Calculations on NbAs in I41md with r²SCAN + spin-orbit coupling (remark: The undoped crystal's own electrons and holes change the coefficient by 10 μV/K or more up to 10²⁰ per cm³ at 300 K, up to 10²⁰ at 600 K and up to 10²¹ at 900 K, and the second set's often at heavier doping and lower temperature too. Those values, of which some even have their sign reversed, hang on the overlap, and on giving electrons and holes the same relaxation time. r2SCAN can close a real gap. HSE06 gives these bands no gap) yield a ratio of electrical conductivity to relaxation time at room temperature without doping of 19 ×10¹⁸ per Ω m s, a ratio of electrical conductivity to relaxation time at 600 K without doping of 35 ×10¹⁸ per Ω m s and a ratio of electrical conductivity to relaxation time at 900 K without doping of 53 ×10¹⁸ per Ω m s. Calculations on YPSe2S2 in P-1 with r²SCAN + spin-orbit coupling yield a ratio of electrical conductivity to relaxation time at 900 K without doping of 0.00025 ×10¹⁸ per Ω m s. Calculations on ThCr2B6 in Immm with r²SCAN + spin-orbit coupling (remark: The undoped crystal's own electrons and holes change the coefficient by 10 μV/K or more up to 10²¹ per cm³ at 300 K, up to 10²¹ at 600 K and up to 10²¹ at 900 K, and the second set's often at heavier doping and lower temperature too. Those values hang on the overlap, and on giving electrons and holes the same relaxation time. r2SCAN can close a real gap) yield an intrinsic electrical conductivity in the c direction divided by the relaxation time at room temperature of 170 ×10¹⁸ per Ω m s, an intrinsic electrical conductivity in the c direction divided by the relaxation time at 600 K of 180 ×10¹⁸ per Ω m s and an intrinsic electrical conductivity in the c direction divided by the relaxation time at 900 K of 190 ×10¹⁸ per Ω m s. Calculations on BaScSe2F in P4/mmm with HSE06 + spin-orbit coupling yield an intrinsic a-axis conductivity per unit relaxation time (σa/τ) at T = 900 K of 8.8e-05 ×10¹⁸ per Ω m s and an intrinsic electrical conductivity in the c direction divided by the relaxation time at 900 K of 1.1e-05 ×10¹⁸ per Ω m s. With r²SCAN + spin-orbit coupling, we obtain for AgInGa4Te8 in C2 (remark: The undoped crystal's own electrons and holes change the coefficient by 10 μV/K or more up to 10¹⁸ per cm³ at 600 K and up to 10¹⁹ at 900 K, and the second set's often at heavier doping and lower temperature too. Those values, of which some even have their sign reversed, hang on the gap, and on giving electrons and holes the same relaxation time. r2SCAN usually makes a gap too narrow. HSE06 gives these bands a gap of 0.75 eV) a smallest eigenvalue of the σ/τ tensor at zero doping and 300 K of 0.00021 ×10¹⁸ per Ω m s, a smallest eigenvalue of the σ/τ tensor at zero doping and 600 K of 0.046 ×10¹⁸ per Ω m s and a smallest eigenvalue of the σ/τ tensor at zero doping and 900 K of 0.37 ×10¹⁸ per Ω m s. With HSE06 + spin-orbit coupling, we obtain for BaB6 in Pm-3m a ratio of electrical conductivity to relaxation time at room temperature without doping of 0.0016 ×10¹⁸ per Ω m s, a ratio of electrical conductivity to relaxation time at 600 K without doping of 0.20 ×10¹⁸ per Ω m s and a ratio of electrical conductivity to relaxation time at 900 K without doping of 1.3 ×10¹⁸ per Ω m s. Calculations on Al3BC in P6_3/mmc with r²SCAN + spin-orbit coupling (remark: The undoped crystal's own electrons and holes change the coefficient by 10 μV/K or more up to 10¹⁸ per cm³ at 600 K and up to 10¹⁹ at 900 K, and the second set's often at heavier doping and lower temperature too. Those values hang on the gap, and on giving electrons and holes the same relaxation time. r2SCAN usually makes a gap too narrow. HSE06 gives these bands a gap of 0.99 eV) yield a ratio of electrical conductivity to relaxation time at 600 K without doping of 0.012 ×10¹⁸ per Ω m s and a ratio of electrical conductivity to relaxation time at 900 K without doping of 0.20 ×10¹⁸ per Ω m s. Calculations on TeSe3O in P1 with HSE06 + spin-orbit coupling yield a ratio of electrical conductivity to relaxation time at 900 K without doping of 4.8e-05 ×10¹⁸ per Ω m s. Calculations on Y3WB7 in Cmcm with HSE06 + spin-orbit coupling yield an intrinsic a-axis conductivity per unit relaxation time (σa/τ) at room temperature of 52 ×10¹⁸ per Ω m s, an intrinsic a-axis conductivity per unit relaxation time (σa/τ) at T = 600 K of 69 ×10¹⁸ per Ω m s, an intrinsic a-axis conductivity per unit relaxation time (σa/τ) at T = 900 K of 88 ×10¹⁸ per Ω m s, a σbb/τ at zero doping and T = 300 K of 36 ×10¹⁸ per Ω m s, a σbb/τ at zero doping and T = 600 K of 41 ×10¹⁸ per Ω m s and a σbb/τ at zero doping and T = 900 K of 47 ×10¹⁸ per Ω m s. Calculations on BiCdSe2I in C2/m with r²SCAN + spin-orbit coupling (remark: The undoped crystal's own electrons and holes change the coefficient by 10 μV/K or more up to 10¹⁸ per cm³ at 900 K, and the second set's often at heavier doping and lower temperature too. Those values hang on the gap, and on giving electrons and holes the same relaxation time. r2SCAN usually makes a gap too narrow. HSE06 gives these bands a gap of 1.58 eV) yield a ratio of electrical conductivity to relaxation time along the highest-conductivity axis at 600 K without doping of 8.3e-05 ×10¹⁸ per Ω m s, a ratio of electrical conductivity to relaxation time along the highest-conductivity axis at 900 K without doping of 0.010 ×10¹⁸ per Ω m s, an undoped σ/τ along the second-best conducting axis at 600 K of 1.9e-05 ×10¹⁸ per Ω m s, an undoped σ/τ along the second-best conducting axis at 900 K of 0.0021 ×10¹⁸ per Ω m s, a smallest eigenvalue of the σ/τ tensor at zero doping and 600 K of 1.7e-05 ×10¹⁸ per Ω m s and a smallest eigenvalue of the σ/τ tensor at zero doping and 900 K of 0.0018 ×10¹⁸ per Ω m s. Calculations on ordered AuTe0.5S0.5 in Cm with r²SCAN + spin-orbit coupling (remark: The undoped crystal's own electrons and holes change the coefficient by 10 μV/K or more up to 10²⁰ per cm³ at 300 K, up to 10²¹ at 600 K and up to 10²¹ at 900 K, and the second set's often at heavier doping and lower temperature too. Those values, of which some even have their sign reversed, hang on the overlap, and on giving electrons and holes the same relaxation time. r2SCAN can close a real gap. HSE06 gives these bands no gap) yield a ratio of electrical conductivity to relaxation time at room temperature without doping of 24 ×10¹⁸ per Ω m s, a ratio of electrical conductivity to relaxation time at 600 K without doping of 28 ×10¹⁸ per Ω m s and a ratio of electrical conductivity to relaxation time at 900 K without doping of 35 ×10¹⁸ per Ω m s. Calculations on MgSb4Te7 in P-3m1 with r²SCAN + spin-orbit coupling (remark: The undoped crystal's own electrons and holes change the coefficient by 10 μV/K or more up to 10¹⁸ per cm³ at 300 K, up to 10¹⁹ at 600 K and up to 10²⁰ at 900 K, and the second set's often at heavier doping and lower temperature too. Those values, of which some even have their sign reversed, hang on the gap, and on giving electrons and holes the same relaxation time. r2SCAN can close a real gap. HSE06 gives these bands a gap of 0.12 eV) yield an intrinsic a-axis conductivity per unit relaxation time (σa/τ) at room temperature of 0.44 ×10¹⁸ per Ω m s, an intrinsic a-axis conductivity per unit relaxation time (σa/τ) at T = 600 K of 1.3 ×10¹⁸ per Ω m s and an intrinsic a-axis conductivity per unit relaxation time (σa/τ) at T = 900 K of 2.5 ×10¹⁸ per Ω m s. With r²SCAN + spin-orbit coupling, we obtain for Ru2HfSi in Fm-3m (remark: The undoped crystal's own electrons and holes change the coefficient by 10 μV/K or more up to 10¹⁹ per cm³ at 600 K and up to 10¹⁹ at 900 K, and the second set's often at heavier doping and lower temperature too. Those values hang on the gap, and on giving electrons and holes the same relaxation time. HSE06 gives these bands a gap of 0.80 eV) a ratio of electrical conductivity to relaxation time at room temperature without doping of 0.017 ×10¹⁸ per Ω m s, a ratio of electrical conductivity to relaxation time at 600 K without doping of 0.79 ×10¹⁸ per Ω m s and a ratio of electrical conductivity to relaxation time at 900 K without doping of 3.5 ×10¹⁸ per Ω m s. Calculations on WMoSeS3 in P3m1 with HSE06 + spin-orbit coupling yield a ratio of electrical conductivity to relaxation time at 600 K without doping of 0.00014 ×10¹⁸ per Ω m s and a ratio of electrical conductivity to relaxation time at 900 K without doping of 0.0074 ×10¹⁸ per Ω m s. With HSE06 + spin-orbit coupling, we obtain for CaCuP in P6_3/mmc an intrinsic a-axis conductivity per unit relaxation time (σa/τ) at room temperature of 0.0019 ×10¹⁸ per Ω m s, an intrinsic a-axis conductivity per unit relaxation time (σa/τ) at T = 600 K of 0.28 ×10¹⁸ per Ω m s, an intrinsic a-axis conductivity per unit relaxation time (σa/τ) at T = 900 K of 1.9 ×10¹⁸ per Ω m s, an intrinsic electrical conductivity in the c direction divided by the relaxation time at room temperature of 0.00069 ×10¹⁸ per Ω m s, an intrinsic electrical conductivity in the c direction divided by the relaxation time at 600 K of 0.10 ×10¹⁸ per Ω m s and an intrinsic electrical conductivity in the c direction divided by the relaxation time at 900 K of 0.67 ×10¹⁸ per Ω m s. Calculations on tetragonal ruthenium sesquisilicide with HSE06 + spin-orbit coupling yield an intrinsic a-axis conductivity per unit relaxation time (σa/τ) at T = 600 K of 0.00081 ×10¹⁸ per Ω m s, an intrinsic a-axis conductivity per unit relaxation time (σa/τ) at T = 900 K of 0.025 ×10¹⁸ per Ω m s, an intrinsic electrical conductivity in the c direction divided by the relaxation time at 600 K of 0.0017 ×10¹⁸ per Ω m s and an intrinsic electrical conductivity in the c direction divided by the relaxation time at 900 K of 0.049 ×10¹⁸ per Ω m s.